crystal & space group & system & theory & remark & result \\
\hline
K2SrCr2O8 & R-3m & - & PBEsol & - & volume 14.7 Å³/atom \\
Cu2CdSnTe2S2 & Fmm2 & F at the S position (FS), under the most favorable growth conditions for the defect & r2SCAN+rVV10 with HSE06 band edges & further charges may be stable & formation energy with Fermi level in mid gap 1.28 eV \\
CsRb5Cl6 & C2/m & - & r2SCAN+rVV10 & - & mean electron effective mass 0.43 m_e \\
Cu2NiO4 & C2/c & - & spin-polarised G0W0 from HSE06 & - & margin from the conduction edge up to the lowest empty d level by G0W0 from HSE06 0.00 eV \\
AgAlSe2O8 & C2/m & Ge substituting for Al, 1 in 4 & LDA & doubtful: it includes the strain energy of another functional's geometry & substitution energy 5.18 eV \\
Ti2ZrVGe2 & P-4m2 & - & PET-MAD-S 1.6 (machine-learned potential) & - & volume 16.8 Å³/atom \\
K3Ta3Si2O13 & P-62m & - & r2SCAN + spin-orbit coupling & - & valence spin splitting 0.00 meV; conduction spin splitting 0.00 meV \\
amorphous 61.3Al2O3·19.4SiO2·19.4ZrO2 & - & - & r2SCAN+rVV10 & a learned potential made the glass & density 3.42 g/cm³ \\